Formula & Symmetry & Theory & Volume of the unit cell [Å³] & Number of atoms in the cell & Volume per atom [Å³] \\
\hline
Heusler Co2MnGa & Fm-3m & r²SCAN+rVV10 & 181.1 & 16 & 11.32 \\